{"formula": "Mg2Co5B4", "sg": "No. 69", "xc": "r2SCAN", "field gradient Vzz (Mg) [×10²¹ V/m²]": -0.69, "field gradient's asymmetry (Mg)": 0.43, "quadrupole coupling size (Mg) [MHz]": 3.32, "highest NQR line (Mg) [MHz]": 0.963, "field gradient Vzz (B) [×10²¹ V/m²]": 1.12, "field gradient's asymmetry (B)": 0.95}
{"formula": "RbSc(SeO4)2", "sg": "No. 147", "xc": "r2SCAN", "field gradient Vzz (Rb) [×10²¹ V/m²]": 3.89, "field gradient's asymmetry (Rb)": 0.00, "quadrupole coupling size (Rb) [MHz]": 12.6, "highest NQR line (Rb) [MHz]": 6.28, "field gradient Vzz (Sc) [×10²¹ V/m²]": -0.81, "field gradient's asymmetry (Sc)": 0.00}
{"formula": "Y(HSO4)3·H2O", "sg": "No. 2", "xc": "r2SCAN", "field gradient Vzz (Y) [×10²¹ V/m²]": 4.31, "field gradient's asymmetry (Y)": 0.63}
{"formula": "Mg5Ga", "sg": "No. 65", "xc": "r2SCAN", "field gradient Vzz (Ga) [×10²¹ V/m²]": 1.52, "field gradient's asymmetry (Ga)": 0.38, "quadrupole coupling size (Ga) [MHz]": 6.30, "highest NQR line (Ga) [MHz]": 3.23}
{"formula": "AgInHfTe3", "sg": "No. 63", "xc": "r2SCAN+rVV10", "field gradient Vzz (Ag) [×10²¹ V/m²]": 2.06, "field gradient's asymmetry (Ag)": 0.63, "field gradient Vzz (In) [×10²¹ V/m²]": 1.77, "field gradient's asymmetry (In)": 0.51, "quadrupole coupling size (In) [MHz]": 33.0, "highest NQR line (In) [MHz]": 5.39}
{"formula": "Ti2Mn4Ga3", "sg": "No. 12", "xc": "r2SCAN", "field gradient Vzz (Ti) [×10²¹ V/m²]": -3.19, "field gradient's asymmetry (Ti)": 0.44, "quadrupole coupling size (Ti) [MHz]": 19.0, "highest NQR line (Ti) [MHz]": 3.99}
{"formula": "BaYb2Sb2", "sg": "No. 164", "xc": "r2SCAN+rVV10", "field gradient Vzz (Ba) [×10²¹ V/m²]": -1.03, "field gradient's asymmetry (Ba)": 0.00, "quadrupole coupling size (Ba) [MHz]": 5.90, "highest NQR line (Ba) [MHz]": 2.95, "field gradient Vzz (Sb) [×10²¹ V/m²]": 1.67, "field gradient's asymmetry (Sb)": 0.00}
{"formula": "Ba2AuBi5", "sg": "No. 107", "xc": "r2SCAN+rVV10", "field gradient Vzz (Ba) [×10²¹ V/m²]": 3.93, "field gradient's asymmetry (Ba)": 0.30, "quadrupole coupling size (Ba) [MHz]": 22.4, "highest NQR line (Ba) [MHz]": 11.4}